First-principles data

Formula & Space group & Functional & Epitaxial strain on silicon (001) at the optimal symmetry-conserving lattice match [%] & Minimum matching area on Si(001) within 2% lattice mismatch [Å²] & Epitaxial strain on Si(001) (best simple symmetry-preserving lattice match) [%] & Strain ε at the optimal simple lattice match with Si(001) [%] \\
\hline
SrLaScSiO6 & F-43m & DFT (r2SCAN) & 0.1 & 30 & 0.1 & 0.1 \\